Computed values

We ran r²SCAN on Ti5VMn4 (space group P4/mmm, No. 123) and found that its DOS(EF) is 1.05 per eV per atom. We ran r²SCAN on CaFe4As3 (space group Pnma, No. 62) and found that its DOS(EF) is 0.49 per eV per atom. When LaScAg2Sn2 (space group P3m1, No. 156) is calculated with r²SCAN, the DOS(EF) is 0.18 per eV per atom. When Sr2PdIn3 (space group P63/mmc, No. 194) is calculated with r²SCAN, the DOS(EF) is 0.43 per eV per atom. We ran r²SCAN on YRhAg2 (space group P4/mmm) and found that its DOS(EF) is 0.25 per eV per atom. When HfPdAs (space group P-62m) is calculated with r²SCAN, the DOS(EF) is 0.55 per eV per atom. When Ca10Pt7Si3 (space group P63/mcm, No. 193) is calculated with r²SCAN, the DOS(EF) is 0.19 per eV per atom. When YAgZnAl (space group F-43m, No. 216) is calculated with r²SCAN, the DOS(EF) is 0.26 per eV per atom. We ran r²SCAN on Zr5ZnIn3 (space group P63/mcm) and found that its DOS(EF) is 0.72 per eV per atom. When ScHf2As3 (space group C2/m, No. 12) is calculated with r²SCAN, the DOS(EF) is 0.33 per eV per atom. We ran r²SCAN on Zr3CoB7 (space group Cmcm) and found that its DOS(EF) is 0.28 per eV per atom. When Y7PdSe5 (space group Cmcm, No. 63) is calculated with r²SCAN+rVV10, the DOS(EF) is 0.44 per eV per atom. When MgRuPtGa (space group F-43m, No. 216) is calculated with r²SCAN, the DOS(EF) is 0.30 per eV per atom. We ran r²SCAN on Sr4Mg3In (space group P4/mmm, No. 123) and found that its DOS(EF) is 0.79 per eV per atom. We ran r²SCAN on MgZr2Al (space group P4/mmm) and found that its DOS(EF) is 0.89 per eV per atom. When Mg6Pd16Si7 (space group Fm-3m, No. 225) is calculated with r²SCAN, the DOS(EF) is 0.43 per eV per atom.